Computed values

Within r2SCAN, with independent particles, Ag2GeTeS2 (space group Imm2) (gap: own, wavelength: 365, period: 100, width: 30, height: 150) is found to have a 365 nm refractive index (RI) of the film of 3.14 and a film extinction coefficient at 365 nm of 1.14.